Calculated properties

[r²SCAN shifted to the HSE06 gap] Cu1 Pr1 S1 Se2 Sr1 (Cmcm) (remark: 4f levels left out): calculated optical absorption onset relative to Eg = 0.67 eV, direct absorption onset at α = 10 μm⁻¹ = 3.36 eV, linear absorption coefficient (direct transitions, 589 nm) = 0.00 per μm, photovoltaic efficiency limit of a 0.5 μm film from direct optical transitions = 10.3 %